Simulation summary

[r2SCAN] MgTi3N [Pm-3m]: volume of the unit cell = 72.95 Å³, number of formula units Z = 1